{"formula": "cubic Pb₃Se₄", "sg": "Pm3̄m", "xc": "r²SCAN+rVV10", "net magnetic moment [μB per formula unit]": 0.00}